First-principles data

CaZrO2S (P4/mmm, tetragonal) / GGA-PBE / cell volume V (Z = 1): 88.03 Å³ / volume per atom: 17.61 Å³
KInS2 (I-42d, tetragonal) / GGA-PBE / unit cell volume (Z = 4): 485.3 Å³ / volume per atom: 30.33 Å³